First-principles data

Calculations on MnCoTe2S2 in Pm, monoclinic with PET-OMat-S (machine-learned potential) yield a volume of the unit cell of 106.8 Å³ and a number of formula units Z of 1.